Computed values

[evGW0@r2SCAN] ordered Mg0.75Zn0.25S0.5Se0.5 (#160): calculated energy band gap = 4.04 eV
[HSE06 + spin-orbit coupling] Ba(PF6)2 (P-4m2), electrons: absolute Seebeck coefficient S(T = 300 K) at doping level N = 1e+18 cm⁻³ = -433 uV/K, absolute Seebeck coefficient S(T = 300 K) at doping level N = 1e+19 cm⁻³ = -240 uV/K, absolute Seebeck coefficient S(T = 300 K) at doping level N = 1e+20 cm⁻³ = -84 uV/K
[r2SCAN with HSE06 band edges] BeZnSi2N4 (#82), Li_Be center (remark: further charges may be stable): no. of unpaired electrons for defect charge 0 = 1, no. of unpaired electrons for defect charge -1 = 0.00
[r2SCAN+U] LiSr2PuO6 (P21/c): abs(CQ) for Sr = 30.0 MHz, maximum strontium nuclear quadrupole resonance (NQR) frequency = 4.85 MHz
[HSE06] TaGaBr6 (#12): calculated energy band gap = 1.22 eV
[r2SCAN] Pt6Ba2SiP (#166): DOS at EF with SOC = 0.39 per eV per atom
[PET-OMat-S (machine-learned potential)] SrLaPd2Sb2 (P-3m1): B0 = 64 GPa
[PBEsol] Sn6NO (#148), using the V6NO cell parameters: density of electronic states g(E) within roughly 0.2 eV on either side of the Fermi level = 0.482 states/eV per atom
[r2SCAN+rVV10] Cmcm LaRh(010) on Pmn21 AgCu2PS4(010) (remark: this method failed a lab check: work of separation): ideal work of separation = 1.98 J m-2
[r2SCAN] KYW2O8 (C2/c): electron occupation of the 2p subshell per oxygen atom = 4.8, centroid of the occupied O 2p PDOS (E_VBM = 0) = -2.01 eV
[PBEsol] ordered CdS0.2Se0.2Te0.6 (#160), under uniaxial strain of +1.6% in the [0001] direction, other dimensions fixed: min. optical phonon freq. at Γ (imag. as negative) = 21.44 cm-1
[r2SCAN+rVV10] C6H6KLiO7 (#2): elastic modulus c45 = -2.0 GPa, elastic modulus c46 = -1.1 GPa, elastic modulus c56 = -0.8 GPa
[r2SCAN] RuCo3 (#194): avg. Bader charge (Co) = 0.10 e, avg. Bader charge (Ru) = -0.31 e
[HSE06] ZnSn0.75Si0.25As2 (#122), random alloy: bandgap calculated with spin–orbit coupling (SOC) = 0.96 eV
[r2SCAN] Y3Si4 (Cmcm) (remark: metallic, and in good metals electrons carry most of the heat): Pugh's ratio B/G = 1.36, longitudinal sound velocity vL = 6.00 km s⁻¹, transverse wave speed cT = 3.66 km s⁻¹, vm = 4.04 km s⁻¹, Debye characteristic temperature = 439 K, minimum lattice contribution to the thermal conductivity = 0.99 W m-1 K-1
[HSE06] Sr2PO3N (Pnma), Cl on O's site, site 8d at 0.23 0.53 0.33: (-/+) charge transition level above the VBM = 3.26 eV, (-/+) charge transition level below the CBM = 1.99 eV
[r2SCAN] NiVB(112) surface (#62), ISPIN = 1: γ_surf = 3.21 J m-2
[HSE06] TaKO3 (#12), Zr_Ta center, substituted fraction x = 1/6: ΔE_sub = 1.24 eV
[RPBE] K2MgAu9 (P2/m), (001) surface (remark: on the KAu side of (001), next to Au and K): DFT-RPBE O2 dissociation barrier relative to the adsorbed molecule = 0.34 eV, O2 dissociation TS energy (RPBE) = -0.45 eV, DFT-RPBE energy of side-by-side O2 dissociation products = -1.65 eV
[r2SCAN] TiNiRhGe (I-4m2): bare intraband plasma frequency ħω_p = 1.81 eV, lowest of the three principal unscreened plasma energies = 1.39 eV, lowest plasmon energy ħω_pl = 17.66 eV, αs (opaque sample) = 45 %, luminous transmittance of a 10 nm thick film = 17 %, bandwidth of hyperbolic dispersion = 0.00 eV
[r2SCAN] PtPd2Ru (#99): avg. Bader charge (Ru) = 0.34 e, avg. Bader charge (Pd) = -0.05 e, avg. Bader charge (Pt) = -0.23 e
[r2SCAN+U] CoAgO2 (#194): distance to the convex hull = 0.0 meV atom⁻¹, ρ = 7.57 g/cm3
[r2SCAN+rVV10] BiK3Te3(301) surface (#198) (remark: perhaps lowered by a distortion): γ_surf = 0.33 J m-2
[r2SCAN] Al5Pd4Y2 (#69): B0 = 114 GPa
[PBEsol] Ti4HfN (#15), +2.4% isotropic strain within the (010) plane: cell volume per atom = 15.8 Å^3/atom
[r2SCAN+rVV10 shifted to the HSE06 gap] ThLiKBr6 (#163): direct optical absorption onset E_onset at 1 μm⁻¹ = 5.66 eV, calculated absorption threshold measured from the band-gap energy = 0.04 eV, direct optical absorption onset E_onset at 10 μm⁻¹ = 5.80 eV, absorption coefficient at 589 nm from direct transitions = 0.00 per μm, limiting efficiency of a 0.5-micrometre-thick solar cell based on the direct absorption spectrum = 0.0 %
[r2SCAN] Ir3CrY2 (#166): shear modulus G = 70.4 GPa, modulus of elasticity = 186 GPa, Poisson coefficient = 0.32, ρ = 12.6 g/cm3, incompressibility K = 173 GPa, elastic anisotropy (universal index) = 0.79
[r2SCAN] Ni2Nb (#227), Au_Ni center, substituted fraction x = 1/16: cell parameter a = 6.805 Å, ⟨d⟩ from the doped site to its 6 NNs = 2.485 Å, relative change in volume per atom = 3.283 %
[r2SCAN] Hf2Mg (#139): shear modulus G = 46.5 GPa, modulus of elasticity = 115 GPa, Poisson coefficient = 0.23, ρ = 9.31 g/cm3, incompressibility K = 71.3 GPa, elastic anisotropy (universal index) = 1.8
[PBEsol] PbGa2MgN4 (#121): cell volume per atom = 13.1 Å^3/atom
[r2SCAN] Ag2Pt2Ca5 (#64): bare intraband plasma frequency ħω_p = 3.07 eV, lowest of the three principal unscreened plasma energies = 2.85 eV, lowest plasmon energy ħω_pl = 9.73 eV, −ε1/ε2 at 633 nm = 0.50, αs (opaque sample) = 41 %, luminous transmittance of a 10 nm thick film = 40 %
[r2SCAN] ordered YPd2Ge0.5Si1.5 (#115): imaginary dielectric function ε2 (interband only) at 3 eV = 7.5, imaginary dielectric function ε2 (interband only) at 5 eV = 7.4